First-principles data

GeSe₂O₆ [P2₁/c], V_Ge defect | hybrid DFT (HSE06) | ε(-2/-4) − E_v: 3.36 eV | E_c − ε(-2/-4): 2.47 eV
BaZn3V2O8(OH)2 [R-3m], Mn on Zn's site | r²SCAN with HSE06 band edges (remark: further charges may be stable; By its imaginary polar vibration the perfect crystal would distort at 0 K, and these numbers are for the undistorted form) | ε(+2/+1) − E_v: 1.88 eV | E_c − ε(+2/+1): 2.78 eV | ε(+1/0) − E_v: 2.66 eV | E_c − ε(+1/0): 1.99 eV
tetragonal NbSrO₃ (100) surface, 8.5 Å film | hybrid DFT (HSE06) | computed energy band gap: 0.00 eV
PtNi₈Ca₃ [R3̄m] | DFT (r2SCAN) | shear modulus G: 55 GPa | elastic modulus (E): 144 GPa
NbLaS₄ [P2₁/c] | r²SCAN+rVV10 | ΔE_f: -1.59 eV/atom
fcc Ar | HSE06+BSE | E_b (lowest direct exciton): 2.511 eV | lowest dipole-allowed exciton energy: 7.648 eV | n(589 nm) with excitonic effects: 1.389 [experiment: exciton binding energy = 2.1 eV (solid, Frenkel exciton, gap minus lowest exciton energy), refractive index = 1.29 (solid, at 488 nm, 60 K)]
Ir₄Zr₂MgY [R3̄m] | DFT (r2SCAN) | mean Bader charge on yttrium atoms: 1.68 e | mean Bader charge on magnesium atoms: 1.62 e | mean Bader charge on zirconium atoms: 1.78 e | mean Bader charge on iridium atoms: -1.72 e
AcFrSe₂ [R3̄m] | r²SCAN+rVV10 | hole effective mass m_h* in the (001) plane: 1.3 mₑ | c-axis hole effective mass: 1.8 mₑ